Task: estimate the HSE06 result for hexagonal HfAgNiAl [#186] (at the lattice parameters of HfPdNiAl).
Answer: density of states within about 0.2 eV of the Fermi level 0.454 states/eV per atom

Q: What does HSE06 give for tetragonal PrAgAl3 [#107] (+1.5% equibiaxial strain in (100))?
A: The net magnetic moment is 0.41 μB per atom.

Q: What does r2SCAN+rVV10 give for YBr3 [R-3]?
A: The volume is 34.2 Å³ per atom.

Task: estimate the r2SCAN+rVV10 result for a-Al0.49Si0.34La0.17O1.477N0.128 (remark: a learned potential made the glass).
Answer: Cahill-Pohl minimum thermal conductivity at 300 K 1.1 W/(m K), Cahill-Pohl minimum thermal conductivity at high temperature 1.3 W/(m K), longitudinal speed of sound 6.22 km/s and transverse speed of sound 3.33 km/s